DFT results

1. Ca3Pd2Ag2 in Cmmm: r2SCAN E_hull 71 meV atom⁻¹, energy of cohesion 3.34 eV atom⁻¹, DOS at EF 0.42 per eV per atom, bare linear specific-heat coefficient γb 7.00 mJ/(mol K²), density ρ 5.61 g/cm^3
2. Ni4AlSi in C2/m: r2SCAN E_hull 89 meV atom⁻¹, energy of cohesion 4.92 eV atom⁻¹, DOS at EF 0.56 per eV per atom, bare linear specific-heat coefficient γb 7.86 mJ/(mol K²), density ρ 7.34 g/cm^3